First-principles data

Sr3AgIn (Cmcm) was studied in DFT (r2SCAN), where its volume of the conventional unit cell (Z = 4) equals 729.0 Å³ and its volume per atom equals 36.45 Å³.
rhombohedral Lu₂MgSiO₆ (R3̄) was studied in DFT (r2SCAN), where its volume of the unit cell (hexagonal axes) equals 302.4 Å³, its number of formula units Z equals 3 and its volume per atom equals 10.08 Å³.
hexagonal In₂MgSiO₆ (P6̄m2) was studied in vdW-DF-C09, where its volume of the unit cell equals 116.5 Å³ and its number of atoms in the cell equals 10.
Within DFT (r2SCAN), hexagonal BiMn₂Te (P6̄m2) is found to have a unit cell volume of 98.20 Å³ and a number of atoms in the cell of 4.
orthorhombic VAgRb₂S₄ (Fddd) was studied in revPBE+D3, where its volume of the unit cell equals 1740 Å³ and its number of atoms in the cell equals 64.
Within r2SCAN+rVV10, tetragonal Tl₂BaSb (P4/mmm) is found to have a cell volume V of 129.9 Å³, a number of formula units Z of 1 and a volume per atom of 32.47 Å³.
Within DFT (r2SCAN), monoclinic HfNa₂O₃ (C2/m) is found to have a unit cell volume (Z = 4) of 293.5 Å³.
Within MACE-MPA-0 (machine-learned potential), In2Ga4ScAlO12 (P1) (remark: doubtful: it relaxed to a cell whose proportions differ from the given one's by over 8%) is found to have a unit cell volume (Z = 1) of 237.9 Å³ and a volume per atom of 11.89 Å³.
Within DFT-PBEsol, tetragonal Zn₃AuPd₂ (P4/mmm) is found to have a cell volume V (6 atoms) of 85.59 Å³.
Within PET-OMAD-S (machine-learned potential), monoclinic TiCuTlS₃ (P2₁/m) is found to have a unit cell volume (12 atoms) of 237.2 Å³.
Within DFT (r2SCAN), tetragonal SnIn₂Ca (P4/mmm) is found to have a cell volume of 104.4 Å³, a number of formula units Z of 1 and a volume per atom of 26.10 Å³.
cubic Li₇Ni (Fm3̄m) was studied in LAK, where its unit cell volume (32 atoms) equals 535.4 Å³.
Within DFT (r2SCAN), antiperovskite AgMn₃N is found to have a conventional cell volume of 65.15 Å³ and a number of atoms in the cell of 5.
InAl2P2As (P3m1) was studied in revPBE+D3(BJ), where its unit-cell volume equals 133.5 Å³, its number of formula units Z equals 1 and its volume per atom equals 22.24 Å³.
trigonal Ge₂SnS₂Te (P3m1) was studied in hybrid DFT (HSE06), where its volume of the unit cell equals 147.7 Å³, its number of formula units Z equals 1 and its volume per atom equals 24.62 Å³.
orthorhombic GaHf₂P (Cmcm) was studied in DFT-PBEsol, where its cell volume V equals 285.1 Å³, its number of atoms in the cell equals 16 and its volume per atom equals 17.82 Å³.